DFT results

Compound, Symmetry, System, Functional, Lowest optical phonon at the zone centre (negative if imaginary) [cm⁻¹]
GeInLa, #156, -, PET-OMAD-S (machine-learned potential), 116.2
Hf₂Si (dihafnium silicide), #140, [110] axis strained uniaxially by +2%, HSE, 101.1
Al₃Li₂Sr, #191, -, HSE, 112.0
C40 VSi2, P6222, -, SevenNet-l3i5 (machine-learned potential), 122.0
Ag₄PdSr, #187, fixed SrPdCu₄ cell, GGA-PBEsol, -50.58
O₁₂WY₆, #148, -, HSE, 112.0
PbS₂Sn, #166, -, GGA-PBEsol, 48.04
AlB₂GaO₇Sr, #146, "(0001) biaxial strain, ε = +3%", GGA-PBEsol, 42.46